Calculated properties

Formula & Symmetry & Case & Method & Remark & Result \\
\hline
NiTiMoO6 & Pna21, #33 & - & r2SCAN+U & - & formation enthalpy -2.23 eV per atom \\
Tl8SnO6 & R-3, #148 & - & r2SCAN+rVV10 & - & formation enthalpy -0.89 eV per atom \\
Hf3Mn2Rh & P4/mmm & - & r2SCAN & - & modulus of the Hf atomic spin moment with SO coupling 0.12 Bohr magnetons; modulus of the Mn atomic spin moment with SO coupling 0.70 Bohr magnetons; net spin moment with SOC 0.73 μB per formula unit \\
CaAuCu4 & F-43m, #216 & neutral interstitial N atom, vs. pure elements, 24 atoms/cell & r2SCAN & - & defect formation energy 1.19 eV \\
Hg2GeS & R3m & - & r2SCAN+rVV10 & - & convex hull distance ΔE_hull 71 meV per atom; cohesion energy 2.23 eV per atom; mass density 8.27 g/cm^3; formation energy with SOC -0.050 eV per atom \\
wurtzite gallium(III) nitride & P63mc, #186 & defect pair of a Zn substitutional on Ga and a Ga vacancy & HSE06 & Zn_Ga–v_Ga(-4) may not be converged; Zn_Ga–v_Ga can rearrange into a lower defect & spin magnetic moment in the -4 charge state 0 Bohr magnetons \\
C11H10Cu2I2N2S & P-1 & - & r2SCAN+rVV10 & - & bulk/shear modulus ratio 2.61; vl 3.12 km/s; shear sound velocity 1.57 km/s; vm 1.76 km/s; TD 226 K; κph,min 0.65 W/(m·K) \\
SrGaGeH & P3m1 & - & r2SCAN with spin–orbit coupling & The undoped crystal's own electrons and holes change the coefficient by 10 μV/K or more up to 10¹⁸ per cm³ at 900 K, and the second set's often at heavier doping and lower temperature too. Those values hang on the gap, and on giving electrons and holes the same relaxation time. r2SCAN usually makes a gap too narrow. HSE06 gives these bands a gap of 0.97 eV & thermoelectric power of the undoped crystal at 600 K with density-of-states scattering 165 μV/K; thermoelectric power of the undoped crystal at 900 K with density-of-states scattering 32 μV/K \\